First-principles data

Task: estimate the MACE-MPA-0 (machine-learned potential) result for Bi4ClO4P (C2/m).
Answer: unit-cell volume 404.7 Å³ and number of formula units Z 2

Task: estimate the DFT-PBEsol result for Ce2Co2GeH2Si (P4mm).
Answer: unit-cell volume 111.7 Å³ and number of formula units Z 1

Task: estimate the DFT-PBE result for h-Al2Ti.
Answer: unit-cell volume (12 atoms) 191.5 Å³

Task: estimate the DFT-PBE result for NbSi8TiZr2 (Pmm2).
Answer: unit-cell volume 188.8 Å³ and number of atoms in the cell 12

Q: What does DFT-PBEsol give for AuGaS2 (P42/m)?
A: The unit-cell volume is 220.2 Å³ and the number of formula units Z is 2.

Q: What does DFT-PBE give for LaOS (Cmce)?
A: The unit-cell volume (Z = 8) is 473.2 Å³.

Task: estimate the MACE-MPA-0 (machine-learned potential) result for AuRu2Sc3 (P4/mmm).
Answer: unit-cell volume (Z = 1) 105.4 Å³

Q: What does AM05 give for Au3Sb (Pmm2)?
A: The unit-cell volume (Z = 1) is 76.05 Å³.

Q: What does DFT-r2SCAN give for Ga2Al4N5P (P3m1)?
A: The unit-cell volume is 144.5 Å³ and the number of atoms in the cell is 12.

Task: estimate the DFT-r2SCAN result for BiTi2Zr (Cmcm).
Answer: unit-cell volume (16 atoms) 334.4 Å³

Task: estimate the HSE06+D3(BJ) result for PtTe4Ti (P-3m1).
Answer: unit-cell volume 146.4 Å³ and number of formula units Z 1

Task: estimate the r2SCAN+rVV10 result for Co2La2S5 (C2/m).
Answer: unit-cell volume (Z = 4) 865.8 Å³